DFT results

RbScBrCl₂ (space group Cmcm) / r²SCAN+rVV10 / total magnetic moment per formula unit 0.00 μB
Ba₂P₂PoS₅ (space group P1̄) / r²SCAN+rVV10 / total magnetic moment per formula unit 0.00 μB
RuXeF₇ (space group P2₁/c) / r²SCAN+rVV10 / total magnetic moment per formula unit 0.00 μB
CuHg₂F₈ (space group C2/m) / DFT-r2SCAN / total magnetic moment per formula unit 0.00 μB
15R-ZnS (space group R3m) / DFT-HSE06 / total magnetic moment per formula unit 0.00 μB
VCl₂·2H₂O (space group C2/m) / r²SCAN+U+rVV10 / total magnetic moment per formula unit 0.00 μB
AgCuHgZnI₆ (space group C2) / r²SCAN+rVV10 / total magnetic moment per formula unit 0.00 μB
Co2B (space group I4/mcm) / optB88-vdW / total magnetic moment per formula unit 2.0 μB
Cu2AlS3 (space group Cc) / r²SCAN+rVV10 / total magnetic moment per formula unit 0.00 μB
NbS₂Cl₂ (space group C2/m) / DFT-r2SCAN / total magnetic moment per formula unit 0.00 μB
BaInAlSi (space group Cm) / DFT-r2SCAN / total magnetic moment per formula unit 0.00 μB
RbBa₃Bi₄O₁₂ (space group Im3̄m) / DFT-r2SCAN / total magnetic moment per formula unit 0.00 μB
Li₃NiCoMnO₆ (space group C2) / vdW-DF-cx / total magnetic moment per formula unit 1.00 μB
ZnGaGeN₃ (space group C222) / DFT-r2SCAN / total magnetic moment per formula unit 0.00 μB
InNb₃O₆ (space group P1̄) / DFT-r2SCAN / total magnetic moment per formula unit 0.00 μB
LiThRh2 (space group P4/mmm) / DFT-PBEsol / total magnetic moment per formula unit 0.00 μB